Simulation summary

Calculations on tetragonal Ta3B2 (P4/mbm) with r²SCAN yield an orientation-averaged linear expansion coefficient α(300 K) of 5.0 10⁻⁶/K, a mean αL (300–1000 K) of 5.9 10⁻⁶/K, a fully quasi-harmonic thermal expansion coefficient at room temperature of 5.1 10⁻⁶/K, a mean Gruneisen coefficient γ(300 K) of 1.51, a thermal pressure coefficient γV at room temperature of 4.0 MPa/K and a ZPE-induced relative change in equilibrium volume of 0.44 % of volume.
Calculations on rhombohedral Ba4IrO6 (R-3c) with r²SCAN yield an orientation-averaged linear expansion coefficient α(300 K) of 11.9 10⁻⁶/K, a mean αL (300–1000 K) of 12.7 10⁻⁶/K, a fully quasi-harmonic thermal expansion coefficient at room temperature of 12.7 10⁻⁶/K, a mean Gruneisen coefficient γ(300 K) of 1.46, a thermal pressure coefficient γV at room temperature of 3.0 MPa/K and a ZPE-induced relative change in equilibrium volume of 0.57 % of volume.
With r²SCAN, we obtain for wurtz-stannite Cu2FeSiS4 an orientation-averaged linear expansion coefficient α(300 K) of 8.6 10⁻⁶/K, a mean αL (300–1000 K) of 9.7 10⁻⁶/K, a fully quasi-harmonic thermal expansion coefficient at room temperature of 9.0 10⁻⁶/K, a mean Gruneisen coefficient γ(300 K) of 1.07, a thermal pressure coefficient γV at room temperature of 2.2 MPa/K and a ZPE-induced relative change in equilibrium volume of 0.61 % of volume.
Calculations on triclinic Gd4Zr3O12 (P-1) with r²SCAN yield an orientation-averaged linear expansion coefficient α(300 K) of 6.7 10⁻⁶/K, a mean αL (300–1000 K) of 7.8 10⁻⁶/K, a fully quasi-harmonic thermal expansion coefficient at room temperature of 6.9 10⁻⁶/K, a mean Gruneisen coefficient γ(300 K) of 1.35, a thermal pressure coefficient γV at room temperature of 3.2 MPa/K and a ZPE-induced relative change in equilibrium volume of 0.59 % of volume.